DFT results

Boltzmann equation in PBEsol gives zinc-blende GaN [F-43m] (temperature: 300, grain: 20) a mean lattice thermal conductivity at 300 K by the Boltzmann equation in PBEsol of 215.56 W/(m K), a lattice thermal conductivity in its worst direction at 300 K by the Boltzmann equation in PBEsol of 215.56 W/(m K), a ratio of the best direction's lattice thermal conductivity to the worst's at 300 K by the Boltzmann equation in PBEsol of 1.00, a mean width of the phonons, as a share of their frequency, at 300 K by the Boltzmann equation in PBEsol of 0.16 %, a share of the lattice thermal conductivity that is tunnelling between modes at 300 K by the Boltzmann equation in PBEsol of 0.56 % and a mean lattice thermal conductivity in grains of 20 nm at 300 K by the Boltzmann equation in PBEsol of 21.77 W/(m K). Measurements on GaN (P63mc) find a thermal conductivity of 2 W/(cm K), or 200 W/(m K) (approximate).